formula & symmetry & method & total-energy difference E − E_P-62m [meV per atom] \\
\hline
CaAs & Fm-3m & PET-MAD-S 1.6 (machine-learned potential) & 333.5 \\